[rev-vdW-DF2] Ta3W in P4/mmm (remark: doubtful: it includes the strain energy of another functional's geometry): energy of mixing from W and Ta in the Im-3m structure = -42.06 meV/atom